Calculations on IrZr₂P (space group P2₁/m) with r2SCAN yield a nearest-neighbour bond length d(Ir–P) of 2.51 Å, a nearest-neighbour bond length d(Zr–P) of 2.70 Å and a nearest-neighbour bond length d(Zr–Ir) of 2.73 Å. With r2SCAN+rVV10 with HSE06 band edges, we obtain for Zr₂Ni(110) (I4/mcm) on an AlGaN₂(010) (Pmc2₁) [wurtzite (10-10)] substrate (remark: this method failed a lab check: a barrier's change between two metals on one substrate) a Schottky barrier height for electrons of 1.26 eV and a Schottky barrier height for holes of 3.13 eV. With r2SCAN+rVV10, we obtain for AuBr₃ (gold(III) bromide) (space group P2₁/c) a number of 5d electrons per gold atom in filled states of 9.2, a VBM-referenced center of mass of the occupied Au 5d partial DOS of -3.85 eV, a number of 4p electrons per bromine atom in filled states of 5.2 and a VBM-referenced center of mass of the occupied Br 4p partial DOS of -1.90 eV. Calculations on InPdSb (space group Fmmm) with MACE-MPA-0 (machine-learned potential) yield a G_VRH of 19.75 GPa, a polycrystalline Young's modulus (Hill) of 54.70 GPa, a Voigt-Reuss-Hill Poisson ratio ν_VRH of 0.384, an aggregate compressional wave velocity V_P of 3.473 km/s, an isotropic aggregate V_S of 1.505 km/s and a θ_D from elastic constants of 181.3 K. With r2SCAN+rVV10, we obtain for Fm-3m Cu(111) on R-3m ScAlCO(10-11) a shortest nearest-neighbor distance across the interface of 1.99 Å and an interface dipole (ID) of 2.05 eV. With r2SCAN+rVV10, we obtain for cubic perovskite CsCaCl3 (space group Pm-3m) an average Bader volume of Cs of 39.3 Å^3, an average Bader volume of Ca of 12.6 Å^3 and an average Bader volume of Cl of 34.2 Å^3. Calculations on MnTiF₆ (manganese hexafluorotitanate) (space group Fm3̄m) with PBEsol+DMFT yield a calculated band gap E_g of 4.62 eV. With r2SCAN+rVV10, we obtain for Sn₂Zr₂SbTe (space group P4/nmm) a mass density of 7.73 g cm⁻³, a cohesive energy E_c of 4.75 eV/atom and a DOS(E_F) of 0.211 per eV per atom. Calculations on LuCs₂P₂S₇ (space group C2) with r2SCAN + spin-orbit coupling yield a SOC-induced valence-band spin splitting of 7 meV and a spin-splitting energy ΔE (CB) of 5 meV. Calculations on In₂Se (indium(I) selenide) (space group P3̄m1) with r2SCAN+rVV10 yield a volume-normalised absorption cross-section of a small spherical particle in water over 400–700 nm of 12 μm²/μm³ and a volume-normalised absorption cross-section of a small spherical particle in water over 700–1350 nm of 6.5 μm²/μm³. Calculations on BiGa₄Au₃Ca₂ (space group P4̄m2) with r2SCAN yield a heat of formation of -0.49 eV/atom. With r2SCAN, we obtain for Au₂Rb₃CsHCl (space group Pm) a maximum zone-centre vibrational frequency of the computational cell of 482.0 cm^-1 and an energy relative to the composition-weighted average of Cs₄Au₂HCl and Rb₄Au₂HCl in their P2/m forms of 1.331 meV/atom.